We ran r2SCAN on BaGd₂PdO₅ [P4/mbm, No. 127] and found that its Gd NQCC (absolute value) is 314 MHz and its highest zero-field quadrupole resonance frequency of the Gd nuclei is 157 MHz. We ran r²SCAN+rVV10 on KBa₄Bi₃O [I4/mcm, No. 140] and found that its Ba NQCC (absolute value) is 48.4 MHz, its highest zero-field quadrupole resonance frequency of the Ba nuclei is 27.2 MHz, its V_zz(O) is -0.28 ×10²¹ V/m², its asymmetry parameter η of the O EFG tensor is 0.00, its O NQCC (absolute value) is 0.174 MHz and its highest zero-field quadrupole resonance frequency of the O nuclei is 0.052 MHz. When CaLaNi2Sb2 [P63/mmc] is calculated with r2SCAN, the La NQCC (absolute value) is 20.2 MHz, the highest zero-field quadrupole resonance frequency of the La nuclei is 4.34 MHz, the V_zz(Ni) is 2.56 ×10²¹ V/m², the asymmetry parameter η of the Ni EFG tensor is 0.00, the Ni NQCC (absolute value) is 10.0 MHz and the highest zero-field quadrupole resonance frequency of the Ni nuclei is 5.01 MHz. When AlGe [P-1, No. 2] is calculated with r2SCAN, the Ge NQCC (absolute value) is 51.6 MHz and the highest zero-field quadrupole resonance frequency of the Ge nuclei is 8.42 MHz. When HfMnRh₆ [P4/mmm, No. 123] is calculated with r2SCAN, the Mn NQCC (absolute value) is 2.62 MHz and the highest zero-field quadrupole resonance frequency of the Mn nuclei is 0.786 MHz. We ran r2SCAN on HfMn₂B₂ [I4/mmm, No. 139] and found that its Mn NQCC (absolute value) is 32.0 MHz, its highest zero-field quadrupole resonance frequency of the Mn nuclei is 9.59 MHz, its V_zz(B) is -0.11 ×10²¹ V/m², its asymmetry parameter η of the B EFG tensor is 0.00, its B NQCC (absolute value) is 0.108 MHz and its highest zero-field quadrupole resonance frequency of the B nuclei is 0.054 MHz. When NbCoGa₅ [P4/mmm, No. 123] is calculated with r2SCAN, the Co NQCC (absolute value) is 12.8 MHz and the highest zero-field quadrupole resonance frequency of the Co nuclei is 2.75 MHz. When Li8SbS6 [R-3] is calculated with r2SCAN, the S NQCC (absolute value) is 16.8 MHz and the highest zero-field quadrupole resonance frequency of the S nuclei is 8.44 MHz.